At the PBEsol+SOC level, Cu1 Nd2 O4 (I4/mmm) shows a net magnetic moment of 0.8 μB/atom. At the r2SCAN+U level, Mn1 O13 Te6 (R-3) shows a net magnetic moment of 0.0 μB/atom. At the DFT-r2SCAN level, Ag12Au4Te7Se (R32) shows a net magnetic moment of 0.0 μB/atom. At the DFT-r2SCAN level, Ca1 Y2 (Cmcm) shows a net magnetic moment of 0.5 μB/atom. At the DFT-r2SCAN level, Co5 Ir1 Pt6 (Immm) shows a net magnetic moment of 1.1 μB/atom. At the DFT-r2SCAN level, C4 Pt1 Sc3 (Immm) shows a net magnetic moment of 0.0 μB/atom. According to r2SCAN+U, K₂MnF₅·H₂O (P2₁/m) has a net magnetic moment of 0.0 μB/atom. At the r2SCAN+U+rVV10 level, LiTlMn2Cl6 (C2/c) shows a net magnetic moment of 0.0 μB/atom. According to rev-vdW-DF2, Bi3 Cl2 Na1 O4 (Amm2) has a net magnetic moment of 0.0 μB/atom. At the DFT-PBEsol level, C1 Fe1 Ir1 Mg1 Ru1 (Pmmm) (remark: not the ground state) shows a net magnetic moment of 0.4 μB/atom. At the DFT-r2SCAN level, Al1 B6 O18 Sr6 Y1 (R-3) shows a net magnetic moment of 0.0 μB/atom. At the r2SCAN+rVV10 level, InGe2S (P-3m1) shows a net magnetic moment of 0.0 μB/atom. According to DFT (LDA), Ir2 Ni3 Pt2 (C2/m) has a net magnetic moment of 0.2 μB/atom. At the SOGGA level, the (0001) face of Fe6 Ge4 Zr1 (R-3m) (6.6 Å thick) (remark: not the ground state) shows a net magnetic moment of 1.3 μB/atom. At the r2SCAN+rVV10 level, Au1 Ba1 La1 S3 (Cmcm) shows a net magnetic moment of 0.0 μB/atom. According to r2SCAN+U, Cs2 Mo4 O13 (R3) has a net magnetic moment of 0.0 μB/atom. At the r2SCAN+U level, Mn5 Nb1 O24 P6 (P1) shows a net magnetic moment of 0.2 μB/atom. According to HISS, SrCr2O5 (P21/m) has a net magnetic moment of 0.0 μB/atom. According to DFT-r2SCAN, Co3 Ru1 (P-6m2) has a net magnetic moment of 0.0 μB/atom. At the r2SCAN+rVV10 level, O4 Se2 W3 (P6₃/m) shows a net magnetic moment of 0.0 μB/atom. According to DFT-r2SCAN, In1 N3 Ti4 (P6₃/mmc) has a net magnetic moment of 0.0 μB/atom. At the r2SCAN+rVV10 level, Al2 P4 Sr3 (C2/c) shows a net magnetic moment of 0.0 μB/atom. According to vdW-DF-C09, Au2 F6 Mn1 (C2/m) has a net magnetic moment of 0.3 μB/atom. At the DFT-r2SCAN level, Ba8 Ga2 Pt1 (C2/m) shows a net magnetic moment of 0.0 μB/atom. According to DFT-r2SCAN, Fe6 La12 Sb1 (Im-3) (remark: the magnetic order is undecided) has a net magnetic moment of 0.0 μB/atom. At the DFT-HSE06 level, the (001) face of Co2 Cu3 Pt2 (C2/m) (11.9 Å thick) shows a net magnetic moment of 0.7 μB/atom. According to DFT-r2SCAN, Mo2 S4 V1 (C2/c) has a net magnetic moment of 0.0 μB/atom. According to DFT-r2SCAN, Ca1 Gd2 O4 (Cmcm) has a net magnetic moment of 0.0 μB/atom. According to r2SCAN+U, Bi3 Cr3 Fe2 O16 Pb4 (Cm) has a net magnetic moment of 0.0 μB/atom. According to TM, the (110) face of Co3 Fe4 Pd1 (I4₁/amd) (10.2 Å thick) has a net magnetic moment of 2.1 μB/atom. According to DFT-r2SCAN, Co3 Ni4 W1 (I4/mmm) has a net magnetic moment of 0.8 μB/atom. At the DFT-r2SCAN level, Fe1 Mo5 V6 (Immm) shows a net magnetic moment of 0.0 μB/atom.